hexagonal Hf(0001) on CrVO4-type InVO4(010) was studied in r2SCAN+rVV10, where its shortest film–substrate distance equals 2.05 Å and its interface dipole Δ equals -1.80 eV.
Within r2SCAN and HSE06, Cu3(PO4)2 (No. 2) is found to have a highest longitudinal-optic (LO) polar mode frequency of 1204 1/cm.